Calculated properties

1. orthorhombic Al2Ca3Si2 (Immm, #71), electron carriers: r²SCAN with spin–orbit coupling (remark: The undoped crystal's own electrons and holes change the coefficient by 10 μV/K or more up to 10²¹ per cm³ at 300 K, up to 10²¹ at 600 K and up to 10²¹ at 900 K, and the second set's often at heavier doping and lower temperature too. Those values, of which some even have their sign reversed, hang on the overlap, and on giving electrons and holes the same relaxation time. r2SCAN can close a real gap. HSE06 gives these bands no gap) thermoelectric power (TEP) at 300 K with doping of 1e+18 per cubic centimetre 0 uV/K, thermoelectric power (TEP) at 300 K with doping of 1e+19 per cubic centimetre 0 uV/K, thermoelectric power (TEP) at 300 K with doping of 1e+20 per cubic centimetre 0 uV/K, thermoelectric power (TEP) at 300 K with doping of 1e+21 per cubic centimetre 1 uV/K